When Li2KPS4 (space group I-42m) is calculated with r²SCAN, the E_hull is 0.0 meV per atom, the cohesive energy is 3.53 eV atom⁻¹ and the density ρ is 2.06 g/cc.
We ran r²SCAN on Zn3CuPt (space group C2/c) and found that its shear modulus is 42.4 GPa, its Young's modulus (Y) is 116 GPa, its Poisson's ratio ν is 0.37, its density ρ is 11.2 g/cc, its bulk modulus (K) is 148 GPa and its universal anisotropy index A^U is 2.6.
When Li4(OH)3Br (space group P21/m) is calculated with r²SCAN, the highest infrared-active longitudinal optical mode frequency is 3783 1/cm.
When MoSrAs2 (space group I-42d) is calculated with HSE, the calculated electronic band gap is 0.0 eV.
We ran r2SCAN shifted to the HSE06 gap on LiNbO3 (space group R3m) and found that its refractive index extrapolated to infinite wavelength is 2.05, its high-frequency dielectric constant ε∞ is 4.21, its index of refraction at 589 nm is 2.11, its birefringence in the long-wavelength limit is 0.132, its birefringence (λ = 589 nm) is 0.148 and its Abbe number Vd is 26. As measured, LiNbO3 (R3c) has a refractive index of 2.286 (single crystal, n0), an electronic permittivity of 4.5 (single crystal, at 1060 nm, square of refractive index at 1.06 um) and a size of the birefringence of 0.09 (single crystal, at 589 nm).
When V (space group Im-3m) (-1.5% uniaxial strain along [111]) is calculated with AM05, the product of resistivity and electron mean free path along the c direction is 3.388 10⁻¹⁶ Ω m², the strain-induced change in total energy is 0.721 meV per atom and the applied uniaxial stress (σ > 0 for tension) is -1.106 GPa.
We ran DD-RSH-CAM on a Nb dopant on a W site in W2Ag3Na3O6F6 (space group R-3) (remark: further charges may be stable) and found that its (0/-) acceptor level above the valence band is 2.05 eV and its (0/-) acceptor level below the conduction band is 4.06 eV.
We ran r²SCAN on the InBaGeF(0001) surface (space group P3m1) (remark: may be polar) and found that its E_surf is 0.5 J/m^2.
When BaPd3Ga (space group Cm) is calculated with r²SCAN, the ρλ along the worst axis is 27.2 ×10⁻¹⁶ Ω m².
When a vacancy of Ge next to interstitial H in rutile GeO2 (space group P42/mnm) is calculated with HSE (remark: the host may rearrange around v_Ge–H_i(+1); v_Ge–H_i can rearrange into a lower defect; v_Ge(0) can rearrange into a lower defect; the host may rearrange around v_Ge(0); v_Ge can rearrange into a lower defect), the binding energy (energy released on pairing) for V(Ge)⁰ + H(i)⁺ ⇌ (V(Ge)–H(i))⁺ is 1.77 eV.
When AlGaCuO4 (space group P4_122) is calculated with r²SCAN, the n-type DOS effective mass is 26 mₑ, the effective density of states for electrons at room temperature is 3.3e+21 cm⁻³, the CB1–CB2 separation within the CBM spin channel is 0.00 eV, the hole effective mass mh* is 46 mₑ, the valence band DOS mass is 29 mₑ and the effective density of states in the valence band at room temperature is 4e+21 cm⁻³.
When P-3m1 MgCl2(0001) on Pnma Zr3N4(100) is calculated with r2SCAN+rVV10, the work of separation (WoS) is 0.276 J/m^2, the shortest nearest-neighbour distance across the interface is 2.98 Å and the interface dipole potential is -0.558 eV.
We ran r2SCAN+U on Rh2CoGeO6 (space group R3) and found that its dNN(Ge–O) is 1.87 Å, its dNN(Co–O) is 2.00 Å and its dNN(Rh–O) is 2.04 Å.
When RhIr (space group P-6m2) is calculated with optB88-vdW, the wavenumber of the lowest-lying optical phonon at the Brillouin zone centre (negative if imaginary) is 136.7 1/cm.
We ran r2SCAN+rVV10 on MoSeS (space group P-3m1) and found that its αa (300 K) is 6.6 ppm/K, its b-axis CTE at room temperature is 6.6 ppm/K and its linear thermal expansion coefficient along the c axis at room temperature is 7.8 ppm/K.
We ran r2SCAN+SOC on HfPo (space group F-43m) (remark: doubtful) and found that its ⟨vF⟩ is 2.342 10⁵ m/s.